{"formula": "Sr2ZrO4", "sg": "Pbam", "case": "interstitial Sr", "xc": "r2SCAN with HSE06 band edges", "remark": "further charges may be stable", "transition level above valence band (+2/+1) [eV]": 4.09, "transition level below conduction band (+2/+1) [eV]": 1.02}
{"formula": "zinc monoarsenide", "sg": "P-1", "xc": "r²SCAN", "absorption of a small sphere in water (400 to 700 nm) [μm²/μm³]": 6.6, "absorption of a small sphere in water (700 to 1350 nm) [μm²/μm³]": 2.2}
{"formula": "V3Se4", "sg": "C2/m", "case": "at 600 K", "xc": "r²SCAN", "frequency below which heat is carried (50%) [cm-1]": 67, "frequency below which heat is carried (90%) [cm-1]": 148}
{"formula": "MgMn3TiO8", "sg": "C2/m", "xc": "r2SCAN+U", "elastic constant (C11) [GPa]": 294, "elastic constant (C12) [GPa]": 66.8, "elastic constant (C13) [GPa]": 43.4, "elastic constant (C22) [GPa]": 299, "elastic constant (C23) [GPa]": 38.1, "elastic constant (C33) [GPa]": 125}
{"formula": "Au5Cd", "sg": "P-62m", "xc": "OFR2", "volume [Å³ per atom]": 17}
{"formula": "Li2Sc2CO2", "sg": "R-3m", "xc": "r²SCAN", "static dielectric constant": 36}
{"formula": "Pb3MgTa2O9", "sg": "P-3m1", "xc": "r²SCAN", "distance to the next valence band [eV]": 0.25}
{"formula": "Ag2SnTeSe2", "sg": "Cmc2_1", "xc": "r2SCAN+rVV10", "non-polar reference's energy above the crystal [meV/atom]": 110}
{"formula": "K2NaLiSe2", "sg": "Ibam", "xc": "HSE", "calculated band gap [eV]": 3.3}
{"formula": "Ni3FeSe4", "sg": "P-43m", "xc": "r²SCAN", "wavelength (dip in reflectance) [nm]": 570, "reflectance (dip in reflectance) [%]": 33}
{"formula": "CuAg2In4", "sg": "C2/m", "xc": "r²SCAN", "volume [Å³ per atom]": 21}
{"formula": "Li3CmTe3", "sg": "R-3", "xc": "r2SCAN+rVV10 shifted to the HSE06 gap", "refractive index at 589 nm (across c)": 2.57, "refractive index at 589 nm (along c)": 2.58}